{"compound": "CrP3O9", "space_group": "P21/c", "system": "(001)-oriented surface, terminated by O (out of 3 O), with CrO (out of CrO3), O, O, P, P, a half layer of O, O, O (out of CrO2), 2 O (out of 3 O) and P beneath", "method": "r2SCAN+U", "occupied surface-state energy referenced to the valence band top [eV]": 0.48, "onset of empty surface states below the bulk CB edge [eV]": 2.30, "tensile surface stress τ averaged over in-plane directions [N/m]": 0.3}
{"compound": "Ba2Al2Se5", "space_group": "Aea2", "method": "r²SCAN", "volume per atom [A^3/atom]": 31.0}
{"compound": "Mg4PuN5", "space_group": "I4/m", "method": "r²SCAN", "E(VB) − E(VB−1) in the spin channel of the valence-band maximum [eV]": 0.00}
{"compound": "Sc6C2S", "space_group": "P-31m", "method": "r²SCAN", "g(E_F) [per eV per atom]": 0.70}
{"compound": "ordered PbTe0.5S0.5", "space_group": "R-3m", "method": "r2SCAN+rVV10", "conduction-band effective mass parallel to the ab plane [m₀]": 0.19, "electron effective mass along c [m₀]": 0.16}
{"compound": "Ca2NiSbO6", "space_group": "P21/m", "method": "r2SCAN+U", "Ca 3d partial density of states at the Fermi level per eV per Ca atom": 0.005, "Ni 3d partial density of states at the Fermi level per eV per Ni atom": 0.090, "Sb 5s partial density of states at the Fermi level per eV per Sb atom": 0.001, "Sb 5p partial density of states at the Fermi level per eV per Sb atom": 0.002, "O 2p partial density of states at the Fermi level per eV per O atom": 0.060}
{"compound": "ordered Ba0.5Ca0.5Te", "space_group": "R3m", "method": "r²SCAN", "ΔH_f [eV per atom]": -1.94}
{"compound": "LiRbI2O6", "space_group": "Pm", "method": "HSE12s", "theoretical band gap E_g [eV]": 4.92}
{"compound": "NiHf6As2", "space_group": "P-62m", "method": "r²SCAN", "imaginary part of the interband dielectric function at 3 eV": 14, "imaginary part of the interband dielectric function at 5 eV": 12}
{"compound": "Zn2IrSr", "space_group": "Cmcm", "method": "r²SCAN", "free-carrier plasma energy without interband screening [eV]": 4.32, "minimum Drude plasma frequency over polarization directions [eV]": 2.81, "lowest plasmon frequency [eV]": 10.18, "LSPR quality factor −ε′/ε″ (λ = 633 nm)": 0.31, "absorptance averaged over the solar spectrum in the opaque limit [%]": 42, "daylight transmittance of a 10 nm film [%]": 27}
{"compound": "CoPtGe4", "space_group": "R-3m", "method": "r²SCAN", "free-carrier plasma energy without interband screening [eV]": 5.02, "minimum Drude plasma frequency over polarization directions [eV]": 4.83, "lowest plasmon frequency [eV]": 19.16, "absorptance averaged over the solar spectrum in the opaque limit [%]": 41, "daylight transmittance of a 10 nm film [%]": 24, "spectral width of the hyperbolic regime [eV]": 0.00}
{"compound": "GdAlO3(001)/SrO2(001) junction", "method": "r2SCAN+rVV10", "work of separation per unit area [J m⁻²]": 0.829, "shortest distance across the interface [Å]": 2.35, "interface dipole potential [eV]": 1.55}